Computed values

r²SCAN + SOC run on orthorhombic barium lanthanum indate (Pca21) finished: valence spin splitting = 1 meV, conduction spin splitting = 0.00 meV
r²SCAN with HSE06 band edges run on quartz-type boron arsenate, interstitial boron finished: zero phonon line (electron capture at charge +3) = 3.76 eV, relaxation energy (electron capture at charge +3) = 1.87 eV, mean phonon energy (electron capture at charge +3) = 47 meV, lower bound on the Huang Rhys factor (electron capture at charge +3) = 40.0, classical barrier to nonradiative capture (electron capture at charge +3) = 0.47 eV, emission peak if radiative (electron capture at charge +3) = 1.88 eV
r2SCAN meta-GGA run on LaTiTaO6 (C2) finished: electron Frohlich coupling = 6.57, mean longitudinal polar phonon = 71 meV
r²SCAN+rVV10 run on orthorhombic Rb2NaAgSe2 (Ibam) finished: mean Bader basin volume (Rb) = 29.5 Å³, mean Bader basin volume (Na) = 9.6 Å³, mean Bader basin volume (Ag) = 22.1 Å³, mean Bader basin volume (Se) = 40.8 Å³
PET-OMAD-S (machine-learned potential) run on monoclinic Au3InSbBi (P21/m), (010) surface, 4.1 Å film finished: surface energy = 0.5 J/m2
r2SCAN meta-GGA run on rhombohedral Li8NpS6 (R-3) finished: effective density of valence states at 300 K = 6.9e+20 per cm³, distance to the next valence band of its spin = 0.00 eV, distance to the valence top of the other spin = 0.68 eV
r2SCAN meta-GGA run on Y6PtO12 (R-3), at 300 K finished: cubic forces at classical thermal displacements percent of harmonic = 16, four phonon percent of heat carrying phonons scattering = 7, tunnelling percent of conductivity = 12
HSE06 + SOC run on MgGe2O5 (P-1), electrons finished: highest power factor over relaxation time (300 K) = 2.4 ×10¹⁰ W/(m K² s), highest power factor over relaxation time (600 K) = 6.7 ×10¹⁰ W/(m K² s), highest power factor over relaxation time (900 K) = 12 ×10¹⁰ W/(m K² s)
r2SCAN meta-GGA run on SrRuIrGe2 (I-4m2) finished: plasma frequency = 3.71 eV, rms Fermi velocity = 4.92 ×10⁵ m/s, resistivity times mean free path = 18.0 ×10⁻¹⁶ Ω m², lowest plasma frequency = 3.20 eV, highest plasma frequency = 4.57 eV, resistivity times mean free path along best axis = 12.3 ×10⁻¹⁶ Ω m²
r2SCAN meta-GGA run on Hf2TiAuC (P4/mmm) finished: electrons per atom (filled shells, C 2p) = 3.4, band centre from the Fermi level (filled shells, C 2p) = -3.80 eV
HSE06 hybrid DFT run on tetragonal MgGaVO4 (P41) finished: calculated least direct gap = 3.25 eV
r2SCAN meta-GGA run on rhombohedral ordered MnCo2Ge0.75Si0.25 (R-3m) finished: energy of formation = -0.3 eV/atom
r²SCAN+rVV10 run on orthorhombic Rb2TiSe3 (Cmcm) finished: electron mass (along c) = 0.33 m_e, electron mass (along a) = 15 m_e, electron mass (along b) = 25 m_e
r2SCAN meta-GGA run on trigonal CaW4Ru45Os6 (P3m1) finished: bulk modulus = 329 GPa
DFT (PBEsol) run on Pb2Hf7O16 (R-3), +3.6% shear strain between [1-100] and [0001] finished: energy relative to the unstrained cell = 4.789 meV/atom, shear stress = 3.425 GPa
r²SCAN+rVV10 run on rhombohedral lithium tin trichloride (R3c) finished: energy above hull = 19 meV/atom, cohesive energy = 3.37 eV/atom, density = 3.17 g/cm³, formation energy with spin-orbit coupling = -1.557 eV/atom
r2SCAN meta-GGA run on LaV3O9 (P21/m) finished: mean electron mass = 3.10 m_e
r2SCAN meta-GGA run on orthorhombic ordered W0.5Mo0.5S2 (Amm2), S 2p, reference: 2H-TaS2, in space group 194 finished: binding energy from the valence band top = 161.93 eV, binding energy shift = 1.12 eV, initial state part of the shift = 0.83 eV, screening part of the shift = 0.29 eV
r2SCAN meta-GGA run on rhombohedral LaPt4Ga2Al (R-3m) finished: states at the Fermi level = 0.25 per eV per atom
r²SCAN+rVV10 run on tetragonal La2YBi3 (I4/mmm) finished: mean Bader charge (La) = 1.54 e, mean Bader charge (Y) = 1.72 e, mean Bader charge (Bi) = -1.60 e
HSE06 hybrid DFT run on tetragonal LiIn2SbTe2 (I-4m2), -1.5% biaxial strain in the (110) plane finished: lowest optical phonon at the zone centre (negative if imaginary) = 40.56 cm⁻¹
r²SCAN with HSE06's shift run on melt-quenched amorphous Ge9Te84S7 (remark: a learned potential made the glass; this method failed a lab check: Tauc gap, between like materials) finished: calculated Tauc gap = 0.523 eV
DFT (PBEsol) run on tetragonal scandium niobate (I41/a) finished: energy of formation = -3.2 eV/atom
r²SCAN+rVV10 run on C6H6BrN5 (P21) finished: energy above hull = 274 meV/atom, cohesive energy = 4.76 eV/atom, density = 1.90 g/cm³